Computed values

DFT (r2SCAN) gives tetragonal holmium orthovanadate (space group I41/amd, no. 141) a unit-cell volume (Z = 4) of 314.6 Å³ and a volume per atom of 13.11 Å³.